Computed values

formula, space group, method, remark, result
Cu2Zn3, R-3m, HISS, -, "unit cell volume (hexagonal axes, 15 atoms) 197.0 Å³"
monoclinic GaCdAgTe2Se, No. 9, MACE-MPA-0 (machine-learned potential), -, unit cell volume (24 atoms) 750.3 Å³; volume per atom 31.26 Å³
rhombohedral YZr3N4 (yttrium zirconium nitride), No. 166, r²SCAN, -, "cell volume (hexagonal axes, Z = 3) 302.2 Å³; volume per atom 12.59 Å³"
monoclinic WIr3Si4 (tungsten iridium silicide), No. 11, r²SCAN, -, unit cell volume (64 atoms) 903.0 Å³
Cu3Au-type Pt3Sc, -, PET-MAD-S 1.6 (machine-learned potential), -, unit cell volume 63.10 Å³; number of formula units Z 1
tetragonal potassium manganese trichloride, No. 127, BLYP, not the ground state, unit-cell volume (Z = 2) 261.4 Å³
RhPd2In3, P4/mmm, rVV10, -, volume of the conventional unit cell (Z = 1) 108.8 Å³
Ca3AsBr3, Pm-3m, r²SCAN, -, unit cell volume (7 atoms) 208.4 Å³
monoclinic InLi7O4 (indium lithium oxide), No. 12, PBE, -, volume of the conventional unit cell 315.9 Å³; number of formula units Z 2; volume per atom 13.16 Å³
monoclinic Cr2SeBr3, No. 9, r2SCAN+rVV10, -, volume of the conventional unit cell (24 atoms) 590.6 Å³; volume per atom 24.61 Å³
Hf4Ru5Ga, P4/mmm, vdW-DF3-opt1, -, cell volume V 159.6 Å³; number of formula units Z 1
rhombohedral intermetallic Sc4IrCu2Zn, No. 166, PBEsol, -, cell volume (hexagonal axes) 403.8 Å³; number of atoms in the cell 24
rhombohedral intermetallic SrMgCuZn, No. 160, MACE-MPA-0 (machine-learned potential), -, unit-cell volume (hexagonal axes) 300.0 Å³; number of atoms in the cell 12
tetragonal RuPdNi2Si8 (ruthenium palladium nickel silicide), No. 123, HSE06, -, unit cell volume (Z = 1) 168.3 Å³; volume per atom 14.03 Å³
orthorhombic magnesium gallium oxide, No. 63, HSE06, -, volume of the conventional unit cell 262.0 Å³; number of atoms in the cell 28
orthorhombic ZnMg2Se2S, No. 36, r²SCAN, -, conventional cell volume (Z = 4) 572.9 Å³